Calculated properties

Calculations on Sc2ZrN3 (001) in I4/mmm with DFT (r2SCAN) (remark: on (001), N next to Sc, H to N) yield a final-state energy for NH3 dissociation onto adjacent sites (r2SCAN) of -0.23 eV.